V<sub>2</sub>CoIrGe<sub>2</sub> (No. 6)
functional: r2SCAN
splitting of the top two valence bands: 0.01 eV

CaYCuTe<sub>3</sub> (No. 63)
functional: r2SCAN+rVV10
splitting of the top two valence bands: 0.01 eV

Ba3Lu2MoO9 (P-3m1)
functional: r2SCAN
splitting of the top two valence bands: 0.00 eV

NaLiCu<sub>2</sub>O<sub>4</sub> (No. 8)
functional: r2SCAN
splitting of the top two valence bands: 0.59 eV

ErYNCl3 (C2/m)
functional: r2SCAN+rVV10
splitting of the top two valence bands: 0.48 eV

BaBiBO<sub>4</sub> (No. 11)
functional: r2SCAN
splitting of the top two valence bands: 0.23 eV

K2C3O5N4 (P21/c)
functional: r2SCAN
splitting of the top two valence bands: 0.00 eV

SrCdB2O5 (C2/c)
functional: r2SCAN
splitting of the top two valence bands: 0.00 eV